DFT results

Formula, Space group, Theory, Result
CsKBe2Br6, Cm, SevenNet-l3i5 (machine-learned potential), cell volume V (20 atoms) 704.7 Å³
titanium aluminum carbide 312 MAX phase, -, HSEsol, cell volume V (Z = 2) 147.1 Å³; volume per atom 12.26 Å³
Ag2ZrF6, Pmn2_1, r²SCAN, cell volume V (Z = 2) 260.1 Å³
Ti6ZnGa, Pm-3, PET-OMat-S (machine-learned potential), cell volume V 130.0 Å³; number of atoms in the cell 8
cubic germanium telluride, -, GGA-PBEsol, cell volume V (Z = 4) 204.8 Å³
CsMnInBr4, P21/m, r²SCAN+U+rVV10, cell volume V (14 atoms) 485.0 Å³
KTlCdSnTe4, I222, GGA-PBEsol, cell volume V 511.3 Å³; number of atoms in the cell 16; volume per atom 31.96 Å³
Pt4Ge3P, Pm, GGA-PBE, cell volume V (8 atoms) 133.8 Å³; volume per atom 16.73 Å³
NaAlSi2O6 jadeite, -, r²SCAN, cell volume V (Z = 4) 402.4 Å³
RuRh3Co2, P3m1, MACE-MPA-0 (machine-learned potential), cell volume V (6 atoms) 79.24 Å³
Heusler Co2ZrSn, Fm-3m, r²SCAN, cell volume V 245.4 Å³; number of atoms in the cell 16
Au2In2Ga, P2_1/m, r²SCAN, cell volume V 228.6 Å³; number of formula units Z 2; volume per atom 22.86 Å³